{"compound": "intermetallic ScCo4Zn", "space_group": "#216", "method": "r2SCAN + SOC", "spin-only magnetisation [T]": 0.88}
{"compound": "intermetallic Co2Ni9Ir", "space_group": "#123", "method": "r2SCAN + SOC", "spin-only magnetisation [T]": 1.01}
{"compound": "intermetallic Ni3Cu", "space_group": "#59", "method": "r2SCAN + SOC", "spin-only magnetisation [T]": 0.51}
{"compound": "C20H20MnN2O8", "space_group": "#2", "method": "r2SCAN + SOC", "spin-only magnetisation [T]": 0.13}
{"compound": "intermetallic HfNi9Al2", "space_group": "#123", "method": "r2SCAN + SOC", "spin-only magnetisation [T]": 0.13}
{"compound": "barium copper fluoride (Ba2Cu2F7)", "space_group": "#2", "method": "r2SCAN + SOC", "spin-only magnetisation [T]": 0.06}